According to r²SCAN+U, K2Zn4Mn2Si4O15 (space group No. 44) has a √⟨u²⟩ per Cartesian component for K at 0 K of 0.062 angstrom, a √⟨u²⟩ per Cartesian component for Zn at 0 K of 0.042 angstrom, a √⟨u²⟩ per Cartesian component for Mn at 0 K of 0.045 angstrom, a √⟨u²⟩ per Cartesian component for Si at 0 K of 0.043 angstrom and a √⟨u²⟩ per Cartesian component for O at 0 K of 0.062 angstrom.

At the DFT-r2SCAN level, LaMg2Pd (space group No. 63) shows a √⟨u²⟩ per Cartesian component for La at 0 K of 0.041 angstrom, a √⟨u²⟩ per Cartesian component for Mg at 0 K of 0.061 angstrom and a √⟨u²⟩ per Cartesian component for Pd at 0 K of 0.044 angstrom.